At the BEEF-vdW level, CaMo2O4 (space group I41/amd) shows a volume of the unit cell of 345.6 Å³ and a number of atoms in the cell of 28.
At the PET-OMat-S (machine-learned potential) level, Ga2AlAs3 (space group P3m1, no. 156) shows a volume of the unit cell (Z = 1) of 142.3 Å³.
According to r2SCAN, Ni2Co3La (space group Cmmm, no. 65) has a volume of the unit cell (Z = 2) of 173.3 Å³.
According to PBEsol, Sn2Zn2Y (space group Cmcm, no. 63) has a volume of the unit cell of 411.2 Å³, a number of formula units Z of 4 and a volume per atom of 20.56 Å³.
According to r2SCAN, Cd4CuAg (space group C2/m, no. 12) has a volume of the unit cell (12 atoms) of 221.4 Å³.
At the r2SCAN level, Cs2GeSi (space group C2/c) shows a volume of the unit cell (32 atoms) of 1291 Å³.
According to r2SCAN, Rb3Cl2Br (space group P-3m1, no. 164) has a volume of the unit cell of 227.0 Å³ and a number of atoms in the cell of 6.
At the PBEsol level, AgRh2La2 (space group P2/m, no. 10) (remark: doubtful: it relaxed to a cell whose proportions differ from the given one's by over 8%) shows a volume of the unit cell (Z = 1) of 113.9 Å³.